DFT results

When Cd₃Si₈C₈ (space group P3m1) (wavelength: 450, thickness: 10) is calculated with PBEsol, from the optical spectrum, the free-carrier plasma energy is 2.76 eV.
We ran r2SCAN, from the optical spectrum on ordered Mg₁.₅Cd₁.₅Ag₆Al (space group R32) and found that its free-carrier plasma energy is 4.26 eV.
We ran r2SCAN, from the optical spectrum on KSr2Cu2I2 (space group P-6m2) (wavelength: 633, thickness: 10) and found that its free-carrier plasma energy is 3.03 eV.
We ran r2SCAN, from the optical spectrum on ZrHCl (space group R3̄m) and found that its free-carrier plasma energy is 3.37 eV.
When Hg₄TaCl₆ (space group Pm) (wavelength: 633, thickness: 10) is calculated with r2SCAN+rVV10, from the optical spectrum, the free-carrier plasma energy is 3.86 eV.
We ran r2SCAN, from the optical spectrum on Zr₃Si₂ (space group P4/mbm) and found that its free-carrier plasma energy is 3.56 eV.
When 4Hb-TaSe2 (space group P63/mmc) (wavelength: 633, thickness: 200) is calculated with PBEsol, from the optical spectrum, the free-carrier plasma energy is 3.49 eV.
When LiPtSb (space group F-43m) is calculated with r2SCAN, from the optical spectrum, the free-carrier plasma energy is 7.18 eV.
We ran PBEsol, from the optical spectrum on ZnHf₂N₃ (space group R3m) (wavelength: 633, thickness: 10) and found that its free-carrier plasma energy is 4.18 eV.
When Ca2AuIn (space group Fm-3m) (wavelength: 633, thickness: 10) is calculated with PBE, from the optical spectrum, the free-carrier plasma energy is 6.12 eV.
When ZrCl (space group P-3m1) is calculated with r2SCAN, from the optical spectrum, the free-carrier plasma energy is 2.35 eV.
We ran r2SCAN+rVV10, from the optical spectrum on Au₂TlP₂ (space group Cmcm) and found that its free-carrier plasma energy is 4.24 eV.
We ran r2SCAN, from the optical spectrum on Au₃Cd (space group Pm3̄m) and found that its free-carrier plasma energy is 8.73 eV.
We ran r2SCAN, from the optical spectrum on Ca₂NiCd (space group Cmcm) and found that its free-carrier plasma energy is 3.56 eV.
We ran r2SCAN+rVV10, from the optical spectrum on BaPd₂P₄ (space group I4/mmm) and found that its free-carrier plasma energy is 3.01 eV.
We ran r2SCAN, from the optical spectrum on TiTa8 (space group I4/mmm) and found that its free-carrier plasma energy is 6.83 eV.
We ran r2SCAN+rVV10, from the optical spectrum on AcTe₂ (space group P4/nmm) and found that its free-carrier plasma energy is 4.66 eV.
We ran r2SCAN, from the optical spectrum on Ir₆GeP₂ (space group P3̄m1) and found that its free-carrier plasma energy is 7.13 eV.
We ran r2SCAN, from the optical spectrum on BaPtGe (space group P213) and found that its free-carrier plasma energy is 2.42 eV.
We ran r2SCAN, from the optical spectrum on SrPd₃ (space group Pm3̄m) and found that its free-carrier plasma energy is 3.99 eV.
When Li2PdGe (space group F-43m) (wavelength: 633, thickness: 10) is calculated with PBEsol, from the optical spectrum, the free-carrier plasma energy is 7.36 eV.
We ran r2SCAN+rVV10, from the optical spectrum on SrCd₂Al₂ (space group I4/mmm) and found that its free-carrier plasma energy is 5.81 eV.
We ran PBEsol, from the optical spectrum on CaZnGa (space group P6̄m2) (wavelength: 350, thickness: 10) and found that its free-carrier plasma energy is 5.52 eV.
We ran r2SCAN, from the optical spectrum on MgHgIn (space group P4mm) and found that its free-carrier plasma energy is 7.16 eV.